Computed values

Within r²SCAN, Sc4Pd2Cu (#166) is found to have a Drude plasma energy ħΩ_p of 3.40 eV, an RMS Fermi velocity of 3.49 ×10⁵ m/s, a resistivity–mean free path product (ρλ) of 15.7 ×10⁻¹⁶ Ω m², a lowest plasma frequency ω_p of 3.39 eV, an ω_p,max of 3.44 eV and a ρλ product along the best axis of 15.0 ×10⁻¹⁶ Ω m².
Rb2ThRe2N6 (#12) was studied in r²SCAN, where its average partial charge on rubidium by Bader partitioning equals 0.84 e, its average partial charge on thorium by Bader partitioning equals 2.67 e, its average partial charge on rhenium by Bader partitioning equals 1.80 e and its average partial charge on nitrogen by Bader partitioning equals -1.32 e.
Within r2SCAN+rVV10, CsCeSiSe4 (#19) is found to have a ratio of bulk modulus to shear modulus of 1.85, a longitudinal sound velocity of 2.81 km s⁻¹, a sound velocity v_T (shear mode) of 1.58 km s⁻¹, a Debye sound velocity v_D of 1.76 km s⁻¹, a Debye temperature θ_D of 167 K and a minimum phonon thermal conductivity of 0.34 W m-1 K-1.
Within r²SCAN, MnPt2Zn (#123) is found to have a ⟨ε_2^inter⟩ (800–2500 nm) of 35.
ErPSe4 (#2) was studied in r2SCAN+rVV10, where its m*_DOS,h equals 2.7 m_0, its valence band effective density of states N_v at 300 K equals 1.1e+20 per cm³ and its energy offset between the first and second valence bands equals 0.07 eV.
Within DD-r2SCANH with spin-orbit coupling, GaPSe2S2 (C2) is found to have a calculated E_g of 3.03 eV.
Within r²SCAN, Cu2MgSiS4 (#31) is found to have a fixed-lattice dE_VBM/dT at 300 K of 0.06 meV/K, a zero-point renormalization of the valence band maximum at fixed lattice parameters of 41 meV and a valence band edge shift at 300 K (fixed lattice) of 47 meV.
KFeRhCl6 (P312) was studied in r2SCAN+U+rVV10 shifted to the HSE06 gap, where its refractive index extrapolated to infinite wavelength equals 1.90, its high-frequency relative permittivity equals 3.63, its optical constant n at 589 nm equals 1.99, its Δn(λ → ∞) equals 0.066, its double refraction for 589 nm light equals 0.101 and its threshold energy for direct absorption of 1 per micrometer equals 2.64 eV.